First-principles data

bulk Au10In3 by r2SCAN => volume change on formation from the elements -6.59 %, formation energy relative to the pure elements -165 kJ/mol, energy with respect to the most stable combination of other phases -1.6 kJ/mol
Cu9In4 with 4/36 substitution of Cu atoms by Fe and 2/16 substitution of In atoms by Sn by r2SCAN (remark: it fails the test of stability) => volume change on formation from the elements -9.16 %, formation energy relative to the pure elements 0.0364 eV/atom, energy with respect to the most stable combination of other phases 0.072 eV/atom
Ni3Sn with 4/18 of the Ni sublattice occupied by Cu by r2SCAN => volume change on formation from the elements -14.3 %, formation energy relative to the pure elements -0.127 eV/atom, energy with respect to the most stable combination of other phases 0.038 eV/atom
Cu10Sn3 with 3/6 of the Sn sublattice occupied by Pb by r2SCAN (remark: it fails the test of stability) => volume change on formation from the elements -7.90 %, formation energy relative to the pure elements 0.1002 eV/atom, energy with respect to the most stable combination of other phases 0.11 eV/atom
Cu10Sn3 with In on 2 of 6 Sn sites by r2SCAN => volume change on formation from the elements -8.36 %, formation energy relative to the pure elements -0.00928 eV/atom, energy with respect to the most stable combination of other phases 0.017 eV/atom
NiBi2 with 2/8 substitution of Ni atoms by Au and 5/16 substitution of Bi atoms by Pb by r2SCAN => volume change on formation from the elements -9.31 %, formation energy relative to the pure elements 0.00960 eV/atom, energy with respect to the most stable combination of other phases 0.030 eV/atom
Cu3Sn with 15/30 of the Cu sublattice occupied by Ag by r2SCAN (remark: it fails the test of stability) => volume change on formation from the elements -6.44 %, formation energy relative to the pure elements 0.0316 eV/atom, energy with respect to the most stable combination of other phases 0.0576 eV/atom